Calculated properties

We ran PBEsol, harmonic, at constant volume on Ra₂LaAsO₆ [Fm3̄m, No. 225] and found that its harmonic lattice specific heat at 298 K computed with the PBEsol functional is 206 J/(mol K). We ran PBEsol, harmonic, at constant volume on MnCoB₃ [Cmcm, No. 63] and found that its harmonic lattice specific heat at 298 K computed with the PBEsol functional is 83.5 J/(mol K). We ran PBEsol, harmonic, at constant volume on filled skutterudite CaFe₄As₁₂ and found that its harmonic lattice specific heat at 298 K computed with the PBEsol functional is 393 J/(mol K). We ran PBEsol, harmonic, at constant volume on CsCuZrSe₃ [Cmcm, No. 63] and found that its harmonic lattice specific heat at 298 K computed with the PBEsol functional is 144.0 J/(mol K).